Q: What does DFT-HSE06 give for tetragonal TbPS4 in I41/acd?
A: The unit cell volume is 2219 Å³, the number of formula units Z is 16 and the volume per atom is 23.11 Å³.

Q: What does r2SCAN+rVV10 give for monoclinic As4S4 in C2/c?
A: The unit cell volume is 799.7 Å³ and the number of atoms in the cell is 32.

Q: What does DFT-r2SCAN give for monoclinic KLi(OCN)2 in C2/m?
A: The unit cell volume is 230.1 Å³ and the number of formula units Z is 2.

Q: What does DFT-r2SCAN give for hexagonal Mg4Ag5 in P63/mcm?
A: The unit cell volume (18 atoms) is 326.7 Å³.

Task: estimate the DFT-PBEsol result for orthorhombic K2PdSe2 in Cmc21.
Answer: unit cell volume 545.1 Å³ and number of atoms in the cell 20

Q: What does PET-OMat-S (machine-learned potential) give for tetragonal ZrRhPdAl in I-4m2?
A: The unit cell volume (8 atoms) is 130.3 Å³.

Task: estimate the optB88-vdW result for trigonal NiCu2 in P-3m1.
Answer: unit cell volume (3 atoms) 34.40 Å³

Q: What does DFT-PBEsol give for monoclinic NaAgGa2S2Te2 in C2?
A: The unit cell volume (16 atoms) is 408.3 Å³.